Simulation summary

According to PBEsol, AgGa3AsPSe2 (No. 25) (superlattice, 3/3 stacking) has an enthalpy of formation of -0.36 eV per atom.
According to derived from HSE06, and from the study of self-trapping (r2SCAN, with the carrier's self-interaction removed), with any spin-orbit correction, sanmartinite (ZnWO4) has a theoretical electron polaron level relative to the valence band maximum, with any spin-orbit correction to Eg of 3.84 eV.
According to r2SCAN, Cu7In (Fm-3m) has an electronic density of states near the Fermi level (within about 0.4 eV) of 0.257 states/eV per atom.
At the r2SCAN level, a random substitutional alloy of (Y0.104Sc0.896)2O3 (No. 206) shows an average first-neighbour Y–O interatomic distance of 2.23 angstrom and an average first-neighbour Sc–O interatomic distance of 2.13 angstrom.
At the HSE06 level, PtSnF6 (No. 12) shows a theoretical minimum direct band gap of 3.50 eV, a theoretical electronic band gap Eg with SOC included of 3.30 eV and a theoretical smallest direct gap including spin–orbit coupling (SOC) of 3.32 eV.
At the r2SCAN+U+rVV10 level, TlFe2AuCl8 (No. 2) shows a barycentre of the filled part of the Au 5d band referenced to the valence band edge Ev of -1.30 eV, a Cl 3p orbital occupancy per atom of 5.5 and a barycentre of the filled part of the Cl 3p band referenced to the valence band edge Ev of -2.19 eV.
At the r2SCAN level, AgIr2O6 (No. 162) shows an average spin moment per Ir atom including induced moments of 1.31 Bohr magnetons.
At the r2SCAN level, zircon-type SmAsO4 (T/K = 600) shows a phonon frequency below which 50% of the heat is carried for a grain size of 100 nm of 76 cm^-1 and a phonon frequency below which 90% of the heat is carried for a grain size of 100 nm of 244 cm^-1.
According to r2SCAN, Pb3Yb4O12 (No. 2) has an energy offset ΔE to the next same-spin valence band of 0.01 eV.
At the r2SCAN+U shifted to the HSE06 gap level, Mg3Mn2O8 (No. 64) shows a n∞ of 2.09, an ion-clamped dielectric constant of 4.38, a n at 589 nm of 2.20, a long-wavelength birefringence of 0.064, a birefringence (λ = 589 nm) of 0.079 and a lowest photon energy with direct absorption coefficient α_dir ≥ 1 μm⁻¹ of 2.92 eV.
At the r2SCAN level, AgZnF4 (No. 14) shows a formation energy relative to the convex hull of 29 meV per atom, a cohesive energy per atom of 3.24 eV per atom and a ρ of 5.36 g/cm^3.
In the lab, Ba5Si8O21 (C2/c) shows a density of 3.93 g/cm³ (Eu-doped). At the r2SCAN level, Ba5Si8O21 (No. 15) shows a formation energy relative to the convex hull of 4 meV per atom, a cohesive energy per atom of 6.34 eV per atom and a ρ of 3.88 g/cm^3.